First-principles data

## Ga3InN [Pm-3m]
r²SCAN results
volume of the conventional unit cell: 84.65 Å³
number of formula units Z: 1
volume per atom: 16.93 Å³

## hexagonal HfTiP [P-62m, No. 189]
PET-OMAD-S (machine-learned potential) results
unit cell volume (9 atoms): 141.2 Å³
volume per atom: 15.69 Å³

## orthorhombic Ti₃NSe [Cmcm, No. 63]
r²SCAN results
unit cell volume: 268.0 Å³
number of atoms in the cell: 20

## monoclinic Ag₃HfF₇ [Cm, No. 8]
r2SCAN+rVV10 results
conventional cell volume: 307.1 Å³
number of formula units Z: 2
volume per atom: 13.96 Å³

## Ta6GaAl [R-3]
r²SCAN results
cell volume (hexagonal axes): 414.5 Å³
number of formula units Z: 3

## LiMgPO4 [Pnma]
r²SCAN results
unit cell volume (Z = 4): 277.5 Å³

## rhombohedral SnAl₂GeO₆ [R3, No. 146]
GGA-PBEsol results
unit-cell volume (hexagonal axes, 30 atoms): 307.4 Å³

## rhombohedral Ba₈Ta₁₆O₂₄(PTeO₃)(PO₄)₁₅ [R3, No. 146]
r²SCAN results
unit cell volume (hexagonal axes, Z = 3): 5460 Å³

## rhombohedral NaYIn₂I₆ [R3, No. 146]
GGA-PBEsol results
unit cell volume (hexagonal axes): 1229 Å³
number of formula units Z: 3

## SbNi3 [Pmmn]
MACE-MPA-0 (machine-learned potential) results
unit cell volume: 102.9 Å³
number of atoms in the cell: 8
volume per atom: 12.86 Å³

## TiF2 [Fm-3m]
GGA-PBE results
conventional cell volume (Z = 4): 138.9 Å³

## rhombohedral CdZn₄S₃Te₂ [R3m, No. 160]
HISS results
cell volume (hexagonal axes): 723.4 Å³
number of formula units Z: 3

## NaAuTe2 [C2/m]
r²SCAN results
cell volume: 253.4 Å³
number of atoms in the cell: 8
volume per atom: 31.67 Å³

## tetragonal SrBeSbH [P4/nmm, No. 129]
r2SCAN+rVV10 results
unit-cell volume: 155.8 Å³
number of atoms in the cell: 8

## monoclinic MgCd₂Bi₂ [C2/c, No. 15]
GGA-PBEsol results
cell volume V: 546.6 Å³
number of atoms in the cell: 20
volume per atom: 27.33 Å³

## tetragonal HgBeTe₂ [I-42d, No. 122]
r2SCAN+rVV10 results
unit cell volume: 443.0 Å³
number of formula units Z: 4
volume per atom: 27.69 Å³

## Hf3Co8Au [R3m]
r²SCAN results
unit-cell volume (hexagonal axes): 482.3 Å³
number of formula units Z: 3

## rhombohedral GdTlSe₂ [R-3m, No. 166]
GGA-PBEsol results
conventional cell volume (hexagonal axes, Z = 3): 339.5 Å³
volume per atom: 28.29 Å³

## Rb3BN2 [R-3c]
r²SCAN results
unit-cell volume (hexagonal axes): 791.3 Å³
number of atoms in the cell: 36
volume per atom: 21.98 Å³

## monoclinic Mg₃Zn₂STe₄ [Cm, No. 8]
GGA-PBEsol results
unit-cell volume: 575.5 Å³
number of atoms in the cell: 20

## ZnCdGe2As4 [P1]
PET-OMat-S (machine-learned potential) results
conventional cell volume: 598.7 Å³
number of formula units Z: 3

## monoclinic Ti₄Co₂Zn₅ [P2/m, No. 10]
r²SCAN results
volume of the unit cell (11 atoms): 161.0 Å³
volume per atom: 14.64 Å³

## pyrophanite (manganese titanate)
r2SCAN+U results
unit-cell volume (hexagonal axes, Z = 6): 327.3 Å³

## rhombohedral RbBaSrTlI₆ [R3, No. 146]
HSE results
cell volume V (hexagonal axes): 1568 Å³
number of atoms in the cell: 30
volume per atom: 52.26 Å³

## ScNbO4 [P-4m2]
SevenNet-0 (machine-learned potential) results
cell volume V (6 atoms): 64.43 Å³

## orthorhombic ordered AlP₀.₈As₀.₂ [Imm2, No. 44]
GFN1-xTB (tight binding) results
cell volume V: 429.1 Å³
number of atoms in the cell: 20

## rhombohedral BaTiF₆ (barium hexafluorotitanate) [R-3m, No. 166]
r²SCAN results
unit cell volume (hexagonal axes, Z = 3): 343.2 Å³

## TiNb2Ru3 [P4/mmm]
GGA-PBEsol results
volume of the conventional unit cell: 89.98 Å³
number of atoms in the cell: 6
volume per atom: 15.00 Å³

## rhombohedral Y₂MnCo₃ [R-3m, No. 166]
N12 results
unit cell volume (hexagonal axes): 267.6 Å³
number of formula units Z: 3

## rhombohedral BSiPN₄ [R3, No. 146]
PET-OMat-S (machine-learned potential) results
unit-cell volume (hexagonal axes, Z = 3): 250.8 Å³
volume per atom: 11.94 Å³

## orthorhombic Rb₂AuBr₃Cl [Amm2, No. 38]
r2SCAN+rVV10 results
cell volume: 486.8 Å³
number of atoms in the cell: 14
volume per atom: 34.77 Å³

## trigonal Zn₂STe [P3m1, No. 156]
HSE results
cell volume V: 291.6 Å³
number of formula units Z: 3
volume per atom: 24.30 Å³